Calculations on hydrogen in an interstitial position in B1 F2 K1 O1 (#14) (growth conditions most conducive to defect formation) with r2SCAN with HSE06 band edges yield a formation energy with Fermi level at valence band top (charge +1) of -2.08 eV, a formation energy with Fermi level at valence band top (charge 0) of 3.16 eV and a formation energy with Fermi level at valence band top (charge -1) of 7.29 eV. With r2SCAN shifted to the HSE06 gap, we obtain for Ir1 Li3 O6 Rh2 (#12) a refractive index at long wavelengths of 2.41, an electronic permittivity of 5.81, a refractive index at 589 nm of 2.55, a birefringence at long wavelengths of 0.336, a birefringence at 589 nm of 0.410 and a Abbe number of 11. Calculations on Li2BeH4 (lithium tetrahydroberyllate) (#121) with r2SCAN yield a hole mass (in the ab plane) of 1.4 m_e and a hole mass (along c) of 0.86 m_e. With r2SCAN with spin–orbit coupling, we obtain for C28H28N2O8 (#2) a valence spin splitting of 0.00 meV, a valence spin splitting coefficient α of 0.00 eV Å, a conduction spin splitting of 0.00 meV and a conduction spin splitting coefficient α of 0.00 eV Å. With r2SCAN with spin–orbit coupling, we obtain for n-type conduction in Li2BeSiO4 (lithium beryllium silicate) (#20) a Seebeck coefficient at 600 K (doping 1e+18 per cm³) of -512 μV/K, a Seebeck coefficient at 600 K (doping 1e+19 per cm³) of -316 μV/K and a Seebeck coefficient at 600 K (doping 1e+20 per cm³) of -138 μV/K. With r2SCAN, we obtain for Cu1 Ni2 Rh9 (#123) a volume of 13.2 Å³ per atom. Calculations on Cd1 Mg1 S4 Zn2 (#121) with r2SCAN yield a bulk over shear modulus of 2.69, a longitudinal sound speed of 5.19 km/s, a transverse sound speed of 2.59 km/s, a mean sound speed of 2.90 km/s, a Debye temperature of 310 K and a minimum lattice thermal conductivity of 0.74 W/(m K). With HSE06, we obtain for the (101) surface plane of H7 K2 O9 P3 (#2) (terminated by HO (out of HO3), with a half layer of H, PO, H, 2 O, a half layer of H, 2 O (out of HO3) and K beneath, from the bulk band edges) a surface ionization energy of 8.44 eV. With r2SCAN+rVV10, we obtain for V2TeSe3 (Pm) a mean Bader basin volume (V) of 10.1 Å³, a mean Bader basin volume (Te) of 31.3 Å³ and a mean Bader basin volume (Se) of 26.5 Å³. Calculations on B4 Cu1 Er2 O10 (#14) (T/K = 600) with r2SCAN yield a lattice thermal conductivity of 4.3 W/(m K), an isotopically pure lattice thermal conductivity of 4.4 W/(m K), a lattice thermal conductivity in 100 nm grains of 3.4 W/(m K), a lattice thermal diffusivity of 1.1 mm²/s, an isochoric heat capacity of 3.92 MJ/(m³ K) and a heat capacity weighted anharmonic linewidth percent of frequency of 2.6. Calculations on the (11-21) surface plane of In1 Pt1 Sc1 (#189) (Pt-terminated, with In beneath) with r2SCAN yield a work function of 4.29 eV. With rVV10, we obtain for Sc2O2IBr (C2/m) (remark: doubtful: the cell and its end members may not have kept one structure) an energy of mixing from ScOI and ScOBr in the C2/m structure of 13.04 meV/atom. With r2SCAN+D3(BJ), we obtain for Cl8 O1 P1 Sb1 (#62) (P = 1 GPa) (remark: without LO-TO splitting) a top optical phonon of 1150 cm⁻¹. Calculations on F10 Na1 Sb3 (#173) with r2SCAN yield a field gradient Vzz (Na) of 0.69 ×10²¹ V/m², a field gradient's asymmetry (Na) of 0.00, a quadrupole coupling size (Na) of 1.73 MHz, a highest NQR line (Na) of 0.863 MHz, a field gradient Vzz (Sb) of -36.1 ×10²¹ V/m² and a field gradient's asymmetry (Sb) of 0.02. Calculations on Sr2P2O7 (strontium pyrophosphate) (#12) with r2SCAN yield an electron density of states mass of 0.51 m_e, an effective density of conduction states at 300 K of 9.2e+18 per cm³, a distance to the next conduction band of 1.56 eV, a hole mass of 3.4 m_e, a hole density of states mass of 3.8 m_e and an effective density of valence states at 300 K of 1.9e+20 per cm³. With r2SCAN, we obtain for Nb2 O4 Sr1 (#57) a distance to the next valence band of 0.35 eV.